Computed values

| crystal | symmetry | theory | remark | result |
|---|---|---|---|---|
| rhombohedral TlTmTe2 | R-3m | r2SCAN+rVV10 | - | volume of the unit cell (hexagonal axes) 398.5 Å³; number of atoms in the cell 12 |
| rhombohedral NaInS2 | R-3m | PET-MAD-S 1.6 (machine-learned potential) | - | unit cell volume (hexagonal axes) 252.7 Å³; number of formula units Z 3 |
| orthorhombic NaCuHfSe2S | Cmcm | r2SCAN | - | unit cell volume (24 atoms) 500.2 Å³ |
| monoclinic Al2Ga4SbPAs4 | Cm | r2SCAN+rVV10 | - | volume of the conventional unit cell 554.9 Å³; number of atoms in the cell 24 |
| monoclinic Pd3Ag2Au4 | C2/m | r2SCAN | - | volume of the conventional unit cell (18 atoms) 297.2 Å³; volume per atom 16.51 Å³ |
| trigonal CaMgZn4Al4Ge4 | P3m1 | r2SCAN | - | unit cell volume (Z = 1) 276.4 Å³; volume per atom 19.74 Å³ |
| CaMg2MnSe4 | Fmmm | PBEsol | doubtful: it relaxed to a cell whose proportions differ from the given one's by over 8% | unit-cell volume 680.1 Å³; number of formula units Z 4 |
| La2As4O9 | P-1 | r2SCAN | - | unit cell volume 496.2 Å³; number of atoms in the cell 30 |
| orthorhombic NbNi2 | Immm | r2SCAN+rVV10 | - | unit cell volume (Z = 2) 76.16 Å³; volume per atom 12.69 Å³ |
| orthorhombic Mg5Pd6In | Immm | r2SCAN | - | conventional cell volume 384.2 Å³; number of formula units Z 2 |
| cubic LiMnPtSn | F-43m | PBE | - | conventional cell volume (16 atoms) 257.1 Å³ |
| trigonal Cu2Ga | P-3m1 | MS-PBEl | - | unit cell volume 75.44 Å³; number of formula units Z 2 |
| Si3CSn2 | Imm2 | PBEsol | - | unit cell volume (Z = 2) 241.3 Å³ |
| Ca4Ag3AuP4 | Imm2 | mBEEF | - | volume of the conventional unit cell (24 atoms) 508.3 Å³ |
| orthorhombic Pb3ZrTi2O9 | Cmmm | SevenNet-0+D3(BJ) (machine-learned potential) | - | unit-cell volume (30 atoms) 394.2 Å³ |
| tetragonal ScZrBi | I4/mmm | WC | - | cell volume V (12 atoms) 284.3 Å³ |
| orthorhombic LaZn2GeP | Cmcm | PBEsol | - | unit cell volume (Z = 4) 397.4 Å³ |
| rhombohedral In2Al5As4Sb3 | R3m | r2SCAN | - | volume of the unit cell (hexagonal axes) 1140 Å³; number of formula units Z 3 |
| Cu7Fe | Fm-3m | MACE-MPA-0 (machine-learned potential) | not the ground state | unit cell volume 387.9 Å³; number of atoms in the cell 32 |
| monoclinic MgGeAl2In2O8 | Cm | MACE-MPA-0 (machine-learned potential) | - | cell volume V (Z = 2) 330.9 Å³; volume per atom 11.82 Å³ |
| rhombohedral SrPt3 | R-3m | r2SCAN | - | volume of the unit cell (hexagonal axes, Z = 9) 694.1 Å³ |
| tetragonal BaAg2As2 | I4/mmm | LDA | - | unit cell volume (10 atoms) 219.9 Å³; volume per atom 21.99 Å³ |
| hexagonal Li2Co3NbO8 | P63mc | PET-OMat-S (machine-learned potential) | - | cell volume (Z = 2) 270.0 Å³; volume per atom 9.642 Å³ |
| hexagonal AuScO2 | P63/mmc | HSE06 | - | unit cell volume 110.6 Å³; number of formula units Z 2 |